First-principles data

Within r²SCAN, LiNiAs2O7 (P21, No. 4) (remark: another spin order may be lower) is found to have a magnetic moment per formula unit of 1.00 μB.